Within r²SCAN with HSE06 band edges, the O_{i} defect in Ba(NO3)Cl (Pnma) (remark: further charges may be stable) is found to have a number of unpaired electrons (q = +2) of 0.00, a number of unpaired electrons (q = +1) of 1, a number of unpaired electrons (q = 0) of 0.00 and a number of unpaired electrons (q = -2) of 0.00.
O vacancy in LiScO2 (I41/amd) was studied in r²SCAN with HSE06 band edges (remark: further charges may be stable), where its number of unpaired electrons (q = +2) equals 0.00, its number of unpaired electrons (q = +1) equals 1 and its number of unpaired electrons (q = 0) equals 0.00.
Within r²SCAN with HSE06 band edges, O vacancy in Sr3O(CO4) (I4/mcm) (site 16l at 0.12 0.62 0.33) (remark: further charges may be stable) is found to have a number of unpaired electrons (q = +2) of 0.00, a number of unpaired electrons (q = 0) of 0.00 and a number of unpaired electrons (q = -1) of 1.
N on S's site in Cd3Se2S (Cc) was studied in r²SCAN+rVV10 with HSE06 band edges, where its number of unpaired electrons (q = +2) equals 1, its number of unpaired electrons (q = +1) equals 0.00, its number of unpaired electrons (q = 0) equals 1 and its number of unpaired electrons (q = -1) equals 0.00.